DFT results

* ordered Ta₀.₁Nb₀.₉ in P4/mmm, No. 123: DFT (r2SCAN) calculated band gap 0.00 eV
* Ga₂OF₄ in P1̄, No. 2: hybrid DFT (HSE06) calculated band gap 5.26 eV
* HgKCsBr₄ in P2₁/m, No. 11: hybrid DFT (HSE06) calculated band gap 3.47 eV
* VSb₃P₄O₁₆ in Pm, No. 6: hybrid DFT (HSE06) calculated band gap 2.60 eV
* rhombohedral Li₃Fe₂P₃O₁₂: r2SCAN+U calculated band gap 2.62 eV
* Sb4SeTe5 in Imm2, at 4.5 GPa: DFT (PBEsol) (remark: doubtful: it relaxed to a cell whose proportions differ from the given one's by over 8%) calculated band gap 0.00 eV
* InCu₂F₆ in C2/m, No. 12: hybrid DFT (HSE06) calculated band gap 0.00 eV
* SrCuPuO5 in C2/c: hybrid DFT (HSE06) calculated band gap 1.69 eV
* CuNi₃La₂Ge₄ in P4̄m2, No. 115: DFT (r2SCAN) calculated band gap 0.00 eV
* WZr₃N₆ in Cmc2₁, No. 36: hybrid DFT (HSE06) calculated band gap 2.60 eV
* PtSn₂Se₆ in P3̄1m, No. 162: hybrid DFT (HSE06) calculated band gap 1.50 eV
* Na₂HOCl in P2₁/m, No. 11: hybrid DFT (HSE06) calculated band gap 5.65 eV
* Ga₃Nb₄Zr₂C₃ in C2/c, No. 15: DFT (r2SCAN) calculated band gap 0.00 eV
* TaTi₂HfN₄ in P2/m, No. 10: DFT (r2SCAN) calculated band gap 0.00 eV
* In3Ag2Co2Sb3 in P3m1, on the lattice of In3Cu2Co2Sb3: HSEsol calculated band gap 0.00 eV
* SrO₂ in I4/mmm, No. 139, under an applied pressure of 3 GPa: DFT (PBEsol) calculated band gap 2.71 eV
* Bi2S2Te in C2/m, +1.5% uniaxial strain along [100], other dimensions held: rev-vdW-DF2 calculated band gap 0.87 eV
* PaMnCa₂O₆ in P2₁/c, No. 14: hybrid DFT (HSE06) calculated band gap 3.48 eV
* Sc₂Lu₄C₃S₃ in C2/c, No. 15: hybrid DFT (HSE06) calculated band gap 0.48 eV
* Cr₃W₂N₅ in P6̄m2, No. 187: DFT-LDA calculated band gap 0.00 eV
* ordered Rb₁.₅K₁.₅Bi in P3m1, No. 156: hybrid DFT (HSE06) calculated band gap 0.34 eV
* ordered Sc₂Se₀.₅S₂.₅ in C2/m, No. 12: hybrid DFT (HSE06) calculated band gap 0.99 eV
* TaAg₃S₄ in P4̄3m, No. 215: hybrid DFT (HSE06) calculated band gap 2.78 eV
* CoLiCs₂O₄ in Fddd, No. 70: hybrid DFT (HSE06) calculated band gap 2.42 eV
* CaAl4O7 in C2/c: DFT (r2SCAN) calculated band gap 5.10 eV
* Fr2Sn3Te5 in C2/m: r2SCAN+rVV10 calculated band gap 0.28 eV
* Gd7RuI12 in R-3: hybrid DFT (HSE06) calculated band gap 0.48 eV
* InAlPBi in P3m1, No. 156: rSCAN calculated band gap 0.00 eV
* CsRbI₂S₆ in Pm, No. 6: DFT (PBEsol) calculated band gap 0.22 eV
* CaLiAs in Pnma, No. 62: GW (G0W0 from r2SCAN) calculated band gap 2.40 eV
* RaV2(P2O7)2 in P-1: hybrid DFT (HSE06) calculated band gap 3.22 eV
* TiNiCu in Pnma: DFT (r2SCAN) calculated band gap 0.00 eV